Calculated properties

At the r2SCAN level, BaPt2 (Fd-3m) (remark: metallic, and in good metals electrons carry most of the heat) shows an electron thermal conductivity ke at 300 K (WF law) of 25 W m-1 K-1, a Pugh's ratio B/G of 2.83, a longitudinal sound velocity vL of 3.52 km/s, a S-wave velocity VS of 1.73 km/s, a Debye velocity of 1.94 km/s, a ΘD of 209 K and a minimal lattice thermal conductivity (k_min) of 0.51 W m-1 K-1.

According to r2SCAN+rVV10, V_N[0] in C₄H₂₀MnN₄Te₂ (C2/c) (Wyckoff site 8f, x = 0.11, y = 0.24, z = 0.05, N-rich chemical potential) has an E_form of 1.35 eV.